DFT results

We ran DFT-HSE06 on NaHf2NF6 in C2/m and found that its volume of the conventional unit cell (80 atoms) is 941.6 Å³. We ran DFT-PBEsol on LaLuO3 in Imma and found that its volume of the conventional unit cell is 290.8 Å³ and its number of formula units Z is 4. We ran DFT-HSE06 on LiAgF2 in R-3m and found that its volume of the conventional unit cell (hexagonal axes, Z = 3) is 148.2 Å³. When claudetite (As2O3) in P21/c is calculated with r2SCAN+rVV10, the volume of the conventional unit cell (20 atoms) is 303.6 Å³. We ran DFT-r2SCAN on Sr2Ca2Be3(SO4)F12 in P-4m2 and found that its volume of the conventional unit cell (24 atoms) is 311.0 Å³ and its volume per atom is 12.96 Å³. When Cd8S5Se3 in P3m1 is calculated with PBE+D3(BJ), the volume of the conventional unit cell is 422.5 Å³, the number of formula units Z is 1 and the volume per atom is 26.41 Å³. When Hf2PdSb in P2_1/m is calculated with DFT-r2SCAN, the volume of the conventional unit cell (Z = 2) is 165.4 Å³. When AuSbAs in P2_13 is calculated with DFT-r2SCAN, the volume of the conventional unit cell is 274.0 Å³ and the number of atoms in the cell is 12. When hexagonal CdTe is calculated with bond-order (force field), the volume of the conventional unit cell (Z = 2) is 136.4 Å³ and the volume per atom is 34.09 Å³. When Ga3Mo6N4 in P-6m2 is calculated with DFT-r2SCAN, the volume of the conventional unit cell (13 atoms) is 158.7 Å³. We ran DFT-r2SCAN on Mg5V4O9 in Immm and found that its volume of the conventional unit cell is 344.5 Å³, its number of atoms in the cell is 36 and its volume per atom is 9.570 Å³. We ran DFT (LDA) on AgCuSb in F-43m and found that its volume of the conventional unit cell is 223.2 Å³ and its number of formula units Z is 4. When GeSb4Se4 in P-3m1 is calculated with r2SCAN+rVV10, the volume of the conventional unit cell is 244.7 Å³ and the number of formula units Z is 1. When CoPd2Cu3Sn6 in P3m1 is calculated with DFT-r2SCAN, the volume of the conventional unit cell is 225.3 Å³ and the number of formula units Z is 1. When NiGe in Pm-3m is calculated with SCAN, the volume of the conventional unit cell is 24.86 Å³ and the number of formula units Z is 1. We ran DFT-PBEsol on Ba2Pd2Al in Fdd2 and found that its volume of the conventional unit cell (Z = 8) is 1039 Å³. When NiZrF6 in R-3 is calculated with DFT-r2SCAN, the volume of the conventional unit cell (hexagonal axes) is 381.0 Å³ and the number of formula units Z is 3. When V6C2N in P-31m is calculated with DFT-r2SCAN, the volume of the conventional unit cell (Z = 1) is 95.49 Å³ and the volume per atom is 10.61 Å³. We ran DFT-PBEsol on Ta2V in I4/mmm and found that its volume of the conventional unit cell is 96.87 Å³ and its number of formula units Z is 2. We ran DFT-r2SCAN on ThNi2In in Fm-3m and found that its volume of the conventional unit cell (16 atoms) is 295.5 Å³. We ran DFT-r2SCAN on Sc5CoPd4 in P4/mmm and found that its volume of the conventional unit cell (Z = 1) is 174.3 Å³. We ran MACE-MPA-0 (machine-learned potential) on LiGeNO in Pmmn and found that its volume of the conventional unit cell is 73.50 Å³, its number of formula units Z is 2 and its volume per atom is 9.188 Å³. When MoBr2Cl2 in Immm is calculated with r2SCAN+D4, the volume of the conventional unit cell (Z = 4) is 519.8 Å³. We ran rev-vdW-DF2 on Ge2Sb2S5 in P-3m1 and found that its volume of the conventional unit cell (Z = 1) is 201.1 Å³ and its volume per atom is 22.35 Å³. We ran DFT-HSE06 on LuY2O4I in Cmc2_1 and found that its volume of the conventional unit cell is 558.4 Å³, its number of atoms in the cell is 32 and its volume per atom is 17.45 Å³. We ran DFT-HSE06 on Cu2CdGeSe3S in Cm and found that its volume of the conventional unit cell is 360.3 Å³ and its number of formula units Z is 2. We ran PET-MAD-S 1.6 (machine-learned potential) on RbKNaBi in P6_3mc and found that its volume of the conventional unit cell (8 atoms) is 336.3 Å³. When Ta3NbO10 in Pm is calculated with BLYP, the volume of the conventional unit cell is 252.1 Å³, the number of formula units Z is 1 and the volume per atom is 18.01 Å³. We ran PET-OMat-S (machine-learned potential) on Cu2HgSiS4 in Pc and found that its volume of the conventional unit cell (16 atoms) is 315.5 Å³. We ran SevenNet-0 (machine-learned potential) on Ru2NiAgAl4 in R-3m and found that its volume of the conventional unit cell (hexagonal axes) is 331.4 Å³ and its number of atoms in the cell is 24. When HfTi2N3 in I4/mmm is calculated with MACE-MPA-0 (machine-learned potential), the volume of the conventional unit cell is 125.3 Å³ and the number of formula units Z is 2. When NaAgTa2N4 in P1 is calculated with PET-OMAD-S (machine-learned potential), the volume of the conventional unit cell is 355.4 Å³, the number of formula units Z is 3 and the volume per atom is 14.81 Å³.